Calculated properties

Within PET-MAD-S 1.6 (machine-learned potential), RbNaBeF4 (P6_3, hexagonal) is found to have a volume of the conventional unit cell (Z = 2) of 225.9 Å³ and a volume per atom of 16.13 Å³. Within DFT-PBE, Zn4Te3O (P-43m) is found to have a cell volume of 193.3 Å³ and a number of atoms in the cell of 8. ordered CGe3.5Si1.5 (P3m1, trigonal) was studied in DFT (LDA), where its volume of the unit cell equals 214.1 Å³ and its number of atoms in the cell equals 12. Mg2AsI (R3m, rhombohedral) was studied in DFT-PBEsol, where its cell volume (hexagonal axes) equals 374.4 Å³ and its number of formula units Z equals 3. Within DFT-PBE, ordered In0.5Ga0.25Al0.25N (Cm, monoclinic) is found to have a cell volume (16 atoms) of 215.8 Å³. Within DFT-PBE, Fe3GaN (Pm-3m) is found to have a cell volume (5 atoms) of 55.11 Å³. V3Zn (P4/mmm) was studied in AM05, where its volume of the conventional unit cell equals 52.52 Å³ and its number of atoms in the cell equals 4. Rb2NaZnF6 (Fm-3m, cubic) was studied in hybrid DFT (HSE06), where its unit cell volume equals 618.9 Å³ and its number of formula units Z equals 4. TaAl (P4/mmm, tetragonal) was studied in DFT (r2SCAN), where its conventional cell volume equals 33.15 Å³ and its number of formula units Z equals 1. Sn3CGe2 (P3m1, trigonal) was studied in DFT (r2SCAN), where its cell volume equals 146.4 Å³ and its number of formula units Z equals 1. MgIn2Te4 (magnesium indium telluride) (I-42m, tetragonal) was studied in r²SCAN+rVV10, where its unit cell volume equals 491.0 Å³ and its number of atoms in the cell equals 14. VWCN (Pmn2_1, orthorhombic) was studied in DFT (LDA), where its volume of the unit cell (8 atoms) equals 73.80 Å³. CsSbCl6 (cesium hexachloroantimonate) (R-3, rhombohedral) was studied in DFT-PBEsol, where its unit-cell volume (hexagonal axes) equals 724.0 Å³ and its number of formula units Z equals 3. YNiSb (F-43m) was studied in RPBE, where its cell volume (12 atoms) equals 264.6 Å³. Within PET-OMat-S (machine-learned potential), LaRuPbSi (P21/m) is found to have a unit cell volume of 181.8 Å³ and a number of formula units Z of 2. Ni4Ga3Si (R3, rhombohedral) was studied in DFT (r2SCAN), where its unit cell volume (hexagonal axes, 24 atoms) equals 286.1 Å³. Within PET-OMat-S (machine-learned potential), CuAc4HgGe2 (R-3m, rhombohedral) is found to have a cell volume (hexagonal axes, Z = 3) of 718.3 Å³. Within DFT-PBE, hexagonal Na3P (P63/mmc) is found to have a unit-cell volume (8 atoms) of 190.9 Å³. Within DFT (r2SCAN), Na2HgSiSeTe3 (Cm, monoclinic) is found to have a conventional cell volume of 497.0 Å³ and a number of formula units Z of 2. La3ZrO (Pm-3m) was studied in r²SCAN+rVV10, where its unit cell volume equals 130.2 Å³ and its number of formula units Z equals 1. Within PET-MAD-S 1.6 (machine-learned potential), Pt2Co2GeSi3 (Pm, monoclinic) is found to have a cell volume V of 109.4 Å³ and a number of formula units Z of 1. MnFe4 (I4/mmm, tetragonal) was studied in CHGNet 0.3.0 (machine-learned potential), where its cell volume V (10 atoms) equals 107.4 Å³ and its volume per atom equals 10.74 Å³. In2HfBr2I4 (C2/m) was studied in hybrid DFT (HSE06), where its unit cell volume equals 722.1 Å³, its number of formula units Z equals 2 and its volume per atom equals 40.12 Å³. Within PET-OMat-S (machine-learned potential), SnSiC4P8 (P-43m, cubic) is found to have a cell volume of 895.0 Å³, a number of formula units Z of 1 and a volume per atom of 63.93 Å³.